Calculated properties

Crystal & Space group & Method & Volume of the unit cell (4 atoms) [Å³] \\
\hline
Al & Fm-3m & PBEsol & 64.59 \\